Computed values

crystal	space group	theory	result
MnP-type PtSi	-	DFT (PBE)	unit-cell volume 123.0 Å³; number of formula units Z 4
orthorhombic Hf2MgCaO6	No. 44	DFT (r2SCAN)	unit cell volume 244.6 Å³; number of atoms in the cell 20; volume per atom 12.23 Å³
cubic Ga4Cr	No. 229	MACE-MPA-0 (machine-learned potential)	unit cell volume (10 atoms) 183.5 Å³; volume per atom 18.35 Å³
Mg3I5Cl	P31m	rev-vdW-DF2	unit-cell volume 293.9 Å³; number of formula units Z 1
rhombohedral MoMgF6	No. 148	r²SCAN+U	conventional cell volume (hexagonal axes, Z = 3) 318.5 Å³
tetragonal RuAl	No. 123	hybrid DFT (HSE06)	volume of the conventional unit cell (Z = 1) 26.27 Å³
cubic Zn2Pu	No. 227	PET-OMat-S (machine-learned potential)	unit-cell volume 455.8 Å³; number of formula units Z 8
trigonal AlYMgGe2	No. 156	DFT (r2SCAN)	cell volume V (5 atoms) 108.8 Å³; volume per atom 21.76 Å³